crystal  space group  functional  remark  net moment [μB/formula unit]
Na3NpI7  Cm  r2SCAN+rVV10  -  0.00
MnNH  P4/nmm, #129  r2SCAN+rVV10  -  0.00
Rb3CrTe4  I-43m  PBEsol+SOC  another spin order may be lower  1.06
SnCeMg  I4/mmm, #139  DFT-r2SCAN  another spin order may be lower  1.17
Sn₅S₆  P1̄, #2  DFT-r2SCAN  -  0.00
Ta4PTe4  P4/mcc  r2SCAN+rVV10  -  0.00
Cu₉Mn₃Gd₂P₇  P6̄, #174  DFT-r2SCAN  the magnetic order is undecided  9.20
Bi₂PbPt₃  R3̄m, #166  r2SCAN+rVV10  -  0.00